First-principles data

BaAl<sub>2</sub>GaSi (I4mm) by r2SCAN => unit cell volume (Z = 2) 219.4 Å³, volume per atom 21.94 Å³
Ca<sub>2</sub>NbN<sub>3</sub> (C2/c) by HSE06 => unit cell volume (24 atoms) 367.6 Å³
Ta2Ru (P4/mmm) by BEEF-vdW => unit cell volume 100.8 Å³, number of atoms in the cell 6, volume per atom 16.81 Å³
YbZn<sub>2</sub>As<sub>2</sub> (P-3m1) by r2SCAN => unit cell volume (5 atoms) 101.9 Å³, volume per atom 20.38 Å³
rutile (TiO<sub>2</sub>) by MACE-MPA-0 (machine-learned potential) => unit cell volume (Z = 2) 64.08 Å³
HfMo<sub>2</sub>Si<sub>6</sub> (C222) by r2SCAN => unit cell volume (18 atoms) 255.1 Å³
RhCu2Al3 (P-3m1) by HSE06 => unit cell volume 79.05 Å³, number of atoms in the cell 6
BaPd<sub>2</sub>Si<sub>2</sub> (I4/mmm) by PBE => unit cell volume (10 atoms) 216.8 Å³
zinc-blende CdSe (F-43m) by PBE => unit cell volume (Z = 4) 236.5 Å³
TiTa<sub>2</sub>NbRu<sub>4</sub> (Cmmm) by PET-OMAD-S (machine-learned potential) => unit cell volume (Z = 2) 242.1 Å³
AlB3Sb4 (Pmm2) by PBE+D3(BJ) (remark: doubtful: it relaxed to a cell whose proportions differ from the given one's by over 8%) => unit cell volume (8 atoms) 185.5 Å³, volume per atom 23.19 Å³
KNaNbOF<sub>5</sub> (Pna2<sub>1</sub>) by r2SCAN => unit cell volume 567.0 Å³, number of atoms in the cell 36, volume per atom 15.75 Å³
Ca<sub>2</sub>CdSeO<sub>6</sub> (R-3) by PET-OMat-S (machine-learned potential) => unit cell volume (hexagonal axes) 377.7 Å³, number of atoms in the cell 30, volume per atom 12.59 Å³
CaRhSn<sub>2</sub> (P2<sub>1</sub>/m) by r2SCAN => unit cell volume (8 atoms) 177.6 Å³
C<sub>20</sub>H<sub>20</sub>I<sub>3</sub>N<sub>4</sub>O<sub>2</sub>Re (P-1) by r²SCAN+rVV10 => unit cell volume 626.0 Å³, number of formula units Z 1
W<sub>2</sub>IrRh (P4/mmm) by MS-PBEl => unit cell volume (Z = 1) 58.56 Å³, volume per atom 14.64 Å³
Fe<sub>2</sub>P<sub>2</sub>O<sub>7</sub> (P2<sub>1</sub>/c) by r²SCAN+U => unit cell volume 244.0 Å³, number of formula units Z 2
WReS<sub>6</sub> (P4/m) by r²SCAN+rVV10 => unit cell volume 163.5 Å³, number of atoms in the cell 8
Pb4O2SBr2 (C2/m) by r²SCAN+rVV10 => unit cell volume 453.9 Å³, number of atoms in the cell 18, volume per atom 25.22 Å³
CaCr<sub>4</sub>C<sub>4</sub> (I4/m) by r2SCAN => unit cell volume 194.2 Å³, number of atoms in the cell 18
In<sub>2</sub>SbP (Cm) by r2SCAN => unit cell volume 483.6 Å³, number of atoms in the cell 16
Li<sub>2</sub>TlIn (F-43m) by PET-OMat-S (machine-learned potential) => unit cell volume (16 atoms) 353.3 Å³
NaLiAg<sub>2</sub>Cl<sub>4</sub> (Pmm2) by PET-MAD-S 1.6 (machine-learned potential) => unit cell volume 165.7 Å³, number of formula units Z 1
Zr<sub>4</sub>O<sub>7</sub>(O<sub>2</sub>) (P1) by r2SCAN => unit cell volume 145.5 Å³, number of atoms in the cell 13, volume per atom 11.19 Å³
Heusler ZrPd<sub>2</sub>Al (Fm-3m) by MACE-MPA-0 (machine-learned potential) => unit cell volume 271.3 Å³, number of atoms in the cell 16, volume per atom 16.96 Å³
Ta<sub>6</sub>Pt<sub>7</sub> (R-3m) by PET-OMat-S (machine-learned potential) => unit cell volume (hexagonal axes) 659.0 Å³, number of atoms in the cell 39, volume per atom 16.90 Å³
AuInSn<sub>2</sub> (P4mm) by r2SCAN => unit cell volume (Z = 1) 96.12 Å³
TaInS<sub>2</sub> (P-6m2) by PBEsol => unit cell volume 81.12 Å³, number of formula units Z 1, volume per atom 20.28 Å³
CaZn2P2 (P-3m1) by revTPSS => unit cell volume 94.05 Å³, number of formula units Z 1
Hg<sub>2</sub>Zn<sub>2</sub>SeS<sub>3</sub> (C2) by PET-OMAD-S (machine-learned potential) => unit cell volume 364.1 Å³, number of formula units Z 2
Ge3Te4 (R-3m) by r²SCAN+D4 => unit cell volume (hexagonal axes) 575.6 Å³, number of atoms in the cell 21
CaNb<sub>2</sub>CN<sub>2</sub> (R-3m) by r2SCAN => unit cell volume (hexagonal axes, 18 atoms) 211.5 Å³, volume per atom 11.75 Å³